crystal  space group  functional  result
delta-HfN  -  PBEsol  volume of the unit cell (8 atoms) 91.24 Å³; volume per atom 11.40 Å³
LiNaNb2O6  R3  SevenNet-0 (machine-learned potential)  conventional cell volume (hexagonal axes) 376.7 Å³; number of formula units Z 3
Br6PdSe2  P-1  SCAN+rVV10  cell volume (Z = 1) 272.8 Å³
Ba4Zr2SnPbO12  I4/mmm  PBEsol  unit cell volume (Z = 2) 591.8 Å³; volume per atom 14.80 Å³